Simulation summary

## Ta3NbCo2 [#42]
DFT (LDA) results
cell volume V: 354.9 Å³
number of formula units Z: 4

## Rb3YF6 [#225]
DFT-PBE results
unit cell volume (40 atoms): 915.6 Å³

## Sr2ScRhO6 [#225]
DFT-r2SCAN results
unit cell volume (40 atoms): 506.0 Å³

## K2AuRhCl6 [#225]
r²SCAN+rVV10 results
unit cell volume (40 atoms): 971.2 Å³
volume per atom: 24.28 Å³

## Rb2LiNiF6 [#12]
r²SCAN+U results
volume of the conventional unit cell: 553.6 Å³
number of formula units Z: 4

## Sr2ZrSnO6 [#87]
SevenNet-0 (machine-learned potential) results
unit cell volume (Z = 2): 281.6 Å³

## Ag2Ge2Sb2Se5S [Pc]
DFT-r2SCAN results
volume of the unit cell (24 atoms): 609.8 Å³

## PtCu2Zn3 [#123]
DFT-HSE06 results
unit cell volume: 80.64 Å³
number of formula units Z: 1